According to revTPSS, TiB (titanium monoboride) [Pnma] has a magnetic moment per formula unit of 0.00 μB.

At the r2SCAN+U level, Ac1 Ba2 Np1 O6 [P21/c] shows a magnetic moment per formula unit of 0.00 μB.